At the MACE-MPA-0 (machine-learned potential) level, hexagonal La2 O3 in P6/mmm, hexagonal shows a unit cell volume of 114.5 Å³ and a number of atoms in the cell of 5.